Calculated properties

Crystal; Space group; experiment; Functional; Remark; ΔEf [eV per atom]
Sc₃MgN (scandium magnesium nitride); P2₁/m; -; r2SCAN meta-GGA; -; -0.83
RuV₂O₆ (ruthenium vanadium oxide); P2₁/c; -; r2SCAN+U; -; -2.06
Pb₄CdSeTe₄; Imm2; -; r2SCAN+rVV10; -; -0.50
Ca-Pt-Al compound Ca₂Pt₄Al₃; Cmce; -; r2SCAN meta-GGA; -; -1.12
Zn₂Ge₂AsP₃; C2; -; r2SCAN meta-GGA; -; -0.27
monoclinic KHoW; -; -; HSE06 hybrid DFT; -; -2.58
Sr-Cu-Al compound SrCu₂Al₉; P6/mmm; -; PET-OMat-S (machine-learned potential); -; -0.12
C₁₀H₁₅NO₂S; P2₁; -; r2SCAN+rVV10; -; -0.21
CaMnP₂O₈; C2/m; -; r2SCAN+U; -; -2.59
tantalum(IV) carbide; P6̄2m; TaC (fcc, Fm-3m): formation enthalpy -150.7 kJ/mol (298 K); RPA@r2SCAN; -; -0.18
CdLi₂GeSe₂Te₂; C2; -; TPSS; -; -0.65
CoCrZrO₅ (cobalt chromium zirconium oxide); P1̄; -; r2SCAN+U; -; -2.53
NbS; Pnma; -; r2SCAN meta-GGA; -; -1.11
Ni₄Zr₃Si₃Ge; Imm2; -; MACE-MPA-0 (machine-learned potential); -; -0.84
PH₄At; P4/nmm; -; r2SCAN+rVV10; -; -0.09
TiW₃N₄ (titanium tungsten nitride); Pm3̄m; -; r2SCAN meta-GGA; -; -0.31
Hf-Hg compound Hf₅Hg; P4/mmm; -; TM; -; -0.05
PaCeAsN₂; I4mm; -; r2SCAN meta-GGA; -; -1.76
HgRhF₆ (mercury rhodium fluoride); R3̄; -; vdW-DF-cx; doubtful: it includes the strain energy of another functional's geometry; -1.64
MgMn5Ti(PO4)6; P1; -; r2SCAN+U; -; -2.51
Al₂Ga₂NAs₃; P3m1; -; DFT (PBEsol); -; -0.28
W-Ta-Ti-Al compound W₃Ta₂TiAl₂; Pm; -; r2SCAN meta-GGA; -; -0.14
Ba2InTiSe5; Cmc21; -; r2SCAN+rVV10; -; -1.65
Y-Co-Ru compound Y₄CoRu; C2/c; -; r2SCAN meta-GGA; -; -0.16